Simulation summary

ordered In0.5Ga0.5N (space group I-42d, No. 122) / r²SCAN + spin-orbit coupling (remark: The undoped crystal's own electrons and holes change the coefficient by 10 μV/K or more up to 10¹⁹ per cm³ at 900 K, and the second set's often at heavier doping and lower temperature too. Those values hang on the gap, and on giving electrons and holes the same relaxation time. r2SCAN usually makes a gap too narrow. HSE06 gives these bands a gap of 1.50 eV) / intrinsic σ/τ along the a axis at 600 K 0.0033 ×10¹⁸ per Ω m s / intrinsic σ/τ along the a axis at 900 K 0.075 ×10¹⁸ per Ω m s / undoped electrical conductivity over relaxation time along the c axis at 600 K 0.0034 ×10¹⁸ per Ω m s / undoped electrical conductivity over relaxation time along the c axis at 900 K 0.077 ×10¹⁸ per Ω m s
SrCd2Sb2 (space group P-3m1, No. 164) / r²SCAN + spin-orbit coupling (remark: The undoped crystal's own electrons and holes change the coefficient by 10 μV/K or more up to 10¹⁸ per cm³ at 300 K, up to 10¹⁹ at 600 K and up to 10¹⁹ at 900 K, and the second set's often at heavier doping and lower temperature too. Those values, of which some even have their sign reversed, hang on the gap, and on giving electrons and holes the same relaxation time. r2SCAN usually makes a gap too narrow. HSE06 gives these bands a gap of 0.40 eV) / relaxation-time-normalized electrical conductivity of the undoped crystal at 300 K 0.039 ×10¹⁸ per Ω m s / relaxation-time-normalized electrical conductivity of the undoped crystal at 600 K 0.62 ×10¹⁸ per Ω m s / relaxation-time-normalized electrical conductivity of the undoped crystal at 900 K 2.0 ×10¹⁸ per Ω m s